Formula; Symmetry; Functional; Result; observed
stannite copper magnesium tin sulfide; -; r2SCAN; "density 4.01 g/cm³; energy above competing phases 19 meV/atom; cohesive energy 3.80 eV/atom"; -
rhombohedral TcV3Lu4O14; R-3m; r2SCAN+U; density 7.89 g/cm³; -
hexagonal Cu4YLa; P6/mmm; r2SCAN; "density 6.88 g/cm³; cohesive energy 4.15 eV/atom; states at Fermi level 0.54 per eV per atom"; -
LiGaSi2O6; Cc; r2SCAN; "density 2.09 g/cm³; cohesive energy 5.73 eV/atom"; -
rhombohedral Se (selenium); R-3m; PBE; "density 5.07 g/cm³; energy above competing phases 211 meV/atom; cohesive energy 2.42 eV/atom; states at Fermi level 0.35 per eV per atom"; "Se (P3121): cohesive energy = 227.2 kJ/mol (standard enthalpy of atomization); Se (phase not stated): density = 4.81 g/cm³ (printed as specific gravity)"
MoO3; P21/c; r2SCAN+D4; density 4.65 g/cm³; MoO3 (Pnma): density = 4.7 g/cm³ (given as relative density)
elpasolite (dipotassium sodium hexafluoroaluminate); -; r2SCAN+rVV10; "density 3.10 g/cm³; energy above competing phases -51 meV/atom; cohesive energy 4.72 eV/atom"; density = 2.99 g/cm³ (elpasolite, measured specific gravity)
orthorhombic Co2RbTeO6; Ama2; r2SCAN+rVV10; "density 4.67 g/cm³; cohesive energy 4.44 eV/atom"; -